Calculated properties

* Mg3Ni2PdIn3 in P-62m: r²SCAN volume 17 Å³/atom
* LaAgAu2 in Pmmn, orthorhombic: r²SCAN states at the Fermi level per eV per atom of its element (La 5d) 0.84, states at the Fermi level per eV per atom of its element (La 4f) 0.091, states at the Fermi level per eV per atom of its element (Ag 4d) 0.031, states at the Fermi level per eV per atom of its element (Au 5d) 0.048